Q: What does DFT-r2SCAN give for Hf3PbO8 (Immm)?
A: The largest normal-mode wavenumber at the simulation cell's Brillouin-zone center is 769.7 cm^-1.

Q: What does DFT-r2SCAN give for RbKNaTiOF5 (Imm2)?
A: The largest normal-mode wavenumber at the simulation cell's Brillouin-zone center is 882.0 cm^-1.